DFT results

When I1 Li7 N2 [R3m, no. 160] is calculated with DFT-r2SCAN, the energy separation ΔE to the next valence band is 0.00 eV.

We ran r2SCAN+rVV10 on K1 S2 Se1 Si1 Tl1 [C2/m, no. 12] and found that its energy separation ΔE to the next valence band is 0.05 eV.